Sr2PtAuAl12 (space group I4/mmm); vdW-DF-C09; volume of the unit cell 648.5 Å³; number of atoms in the cell 32
Sr4Nd4Ga3AlO16 (space group P1); rev-vdW-DF2; volume of the unit cell 365.4 Å³; number of formula units Z 1; volume per atom 13.05 Å³
Li10Tl2S7 (space group P3m1); r2SCAN+rVV10; conventional cell volume 343.7 Å³; number of formula units Z 1
MgIn2Te4 (space group P-42m); LDA; cell volume V (Z = 1) 232.1 Å³
LaHfAgN (space group Cmcm); PBEsol; unit cell volume 298.3 Å³; number of atoms in the cell 16
NbZn2Ag (space group P4/mmm); r2SCAN+SOC; unit cell volume (Z = 1) 62.75 Å³
1:2 ordered perovskite barium zinc tantalate; HSEsol; volume of the conventional unit cell (15 atoms) 200.2 Å³
MgAg5 (space group P-62m); PBEsol; cell volume V 101.3 Å³; number of formula units Z 1; volume per atom 16.88 Å³
Ni16CoSi7O32 (space group Cm); r2SCAN+U; unit cell volume 1130 Å³; number of formula units Z 2
Y2MnCu4As3 (space group P-4m2); PBEsol; unit-cell volume 162.0 Å³; number of atoms in the cell 10
GdAu4B (space group P6/mmm); PBE+U; volume of the conventional unit cell 222.2 Å³; number of atoms in the cell 12
LaRh3B2 (space group P6/mmm); PBEsol; cell volume V (Z = 1) 80.10 Å³
gallium(II) sulfide (GaS) (space group P6_3mc); PET-OMat-S+D3(BJ) (machine-learned potential); conventional cell volume 343.0 Å³; number of atoms in the cell 16
SrLa2Cu2O6 (space group I4/mmm); SevenNet-0 (machine-learned potential); cell volume (Z = 2) 300.0 Å³
KLiO (space group Cmce); HSE06; unit-cell volume 353.8 Å³; number of formula units Z 8
PuSe2 (space group P4/nmm); r2SCAN; volume of the unit cell 142.6 Å³; number of formula units Z 2
AlB2-type scandium diboride (space group P6/mmm); PBEsol; cell volume V (Z = 1) 29.48 Å³
LuInSn2 (space group P4/nmm); HSEsol; cell volume (8 atoms) 190.9 Å³
CuGa2AsS2 (space group I-4m2); PET-MAD-S 1.6 (machine-learned potential); cell volume V 241.2 Å³; number of atoms in the cell 12; volume per atom 20.10 Å³
CaSnTi2O6 (space group Pmm2); MACE-MPA-0 (machine-learned potential); conventional cell volume (Z = 1) 139.6 Å³; volume per atom 13.96 Å³
Rb2Nb3Tc3Te6 (space group Pm); r2SCAN; conventional cell volume (14 atoms) 406.0 Å³
Y4AuTe3 (space group Pm-3m); r2SCAN+rVV10; cell volume V 226.4 Å³; number of formula units Z 1
K2ZrWO6 (space group P4/mmm); r2SCAN; volume of the unit cell 133.2 Å³; number of formula units Z 1; volume per atom 13.32 Å³
LuBiS2I2 (space group Pmmn); r2SCAN+D4; cell volume V 415.9 Å³; number of atoms in the cell 12; volume per atom 34.66 Å³
Pb4SSe2Te (space group P3m1); PET-OMAD-S (machine-learned potential); cell volume 288.0 Å³; number of formula units Z 1
Sr2Ru4Ge2AsP (space group Amm2); LDA; unit-cell volume 358.2 Å³; number of formula units Z 2
V4MoWNi2 (space group Cmmm); PBEsol; cell volume V (16 atoms) 207.2 Å³; volume per atom 12.95 Å³
ZrNbAl4 (space group F-43m); PBEsol; unit cell volume (24 atoms) 394.2 Å³
PbCd4Se2Te3 (space group I-4m2); PBEsol; unit-cell volume 676.6 Å³; number of atoms in the cell 20
Sn4Se5S3 (space group Cm); SevenNet-l3i5 (machine-learned potential); unit cell volume 648.4 Å³; number of formula units Z 2
W5Si3 (space group P4/nmm); LDA; conventional cell volume 225.9 Å³; number of atoms in the cell 16
CsCl-type InLa (space group Pm-3m); r2SCAN+SOC; volume of the conventional unit cell 61.97 Å³; number of atoms in the cell 2